First-principles data

DFT (PBEsol) gives cubic rubidium calcium tribromide a cell volume V of 178.0 Å³ and a number of formula units Z of 1.
PET-OMATPES (a learned potential that was trained on r²SCAN), at its own relaxed structure and not DFT's gives rhombohedral indium trifluoride [R$\bar{3}$c] a unit cell volume (hexagonal axes, 24 atoms) of 347.8 Å³.
DFT (r2SCAN) gives orthorhombic As1 Fe4 Sb1 [Imma] a volume of the unit cell of 366.5 Å³ and a number of formula units Z of 4.
rev-vdW-DF2 predicts that cubic GeTe [Fm-3m] has a unit cell volume of 223.9 Å³, a number of atoms in the cell of 8 and a volume per atom of 27.99 Å³.
SevenNet-l3i5 (machine-learned potential) gives tetragonal Al1 Bi1 Fe2 O6 [P4/mmm] a unit-cell volume of 117.7 Å³, a number of atoms in the cell of 10 and a volume per atom of 11.77 Å³.
DFT (PBEsol) predicts that monoclinic Ge1 Pt8 Si7 [Pm] has a cell volume V (16 atoms) of 240.9 Å³ and a volume per atom of 15.05 Å³.
MACE-MPA-0 (machine-learned potential) gives ThCr2Si2-type LaPd$_2$As$_2$ a unit-cell volume (Z = 2) of 197.3 Å³ and a volume per atom of 19.73 Å³.
MACE-MPA-0 (machine-learned potential) gives cubic Ge1 Li1 Lu1 Pd1 [F$\bar{4}$3m] a volume of the conventional unit cell (16 atoms) of 266.2 Å³.